Q: What does r2SCAN+rVV10 give for rhombohedral CsLaSeS in R3m?
A: The conduction-band effective mass is 0.58 m_e.

Q: What does DFT (r2SCAN) give for triclinic CrSnSe2 in P1?
A: The conduction-band effective mass is 1.40 m_e.

Task: estimate the DFT (r2SCAN) result for kotoite (Mg3(BO3)2).
Answer: conduction-band effective mass 0.46 m_e

Task: estimate the r2SCAN+D3(BJ) result for a two-dimensional (2D) nanosheet of monoclinic ordered InTe0.5Se0.5 in Cm (4 layers).
Answer: conduction-band effective mass 0.26 m_e

Q: What does DFT (LDA) give for monoclinic Mg2Zn4S2TeSe3 in C2?
A: The conduction-band effective mass is 0.14 m_e.

Q: What does DFT (r2SCAN) give for rhombohedral CdTiO3?
A: The conduction-band effective mass is 2.30 m_e.

Q: What does DFT (r2SCAN) give for orthorhombic Ca4MgS5 in Immm?
A: The conduction-band effective mass is 0.46 m_e.

Q: What does mTASK give for trigonal ZnTiTeO6 in P312?
A: The conduction-band effective mass is 0.63 m_e.

Task: estimate the r2SCAN+rVV10 result for tetragonal RbI2 in I4/mmm.
Answer: conduction-band effective mass 0.81 m_e

Task: estimate the r2SCAN+rVV10 result for cubic Cs2SrSnCl6 in Fm-3m.
Answer: conduction-band effective mass 0.72 m_e

Q: What does DFT (r2SCAN) give for orthorhombic Ba3ZrTi2O9 in Pmm2 (+3% biaxial strain in the (010) plane, other dimensions held)?
A: The conduction-band effective mass is 0.87 m_e.

Task: estimate the r2SCAN+U+rVV10 result for monoclinic Cs3InV2Cl9 in C2/m.
Answer: conduction-band effective mass 29.00 m_e

Q: What does r2SCAN+rVV10 give for In(IO3)2(OH)·H2O in P-1?
A: The conduction-band effective mass is 1.20 m_e.

Q: What does r2SCAN+rVV10 give for rhombohedral CsLuSe2 in R-3m?
A: The conduction-band effective mass is 0.44 m_e.

Task: estimate the r2SCAN+rVV10 result for cubic Rb2CdGeCl6 in Fm-3m.
Answer: conduction-band effective mass 0.32 m_e

Q: What does r2SCAN+U give for trigonal KPbNiF6 in P312?
A: The conduction-band effective mass is 3.10 m_e.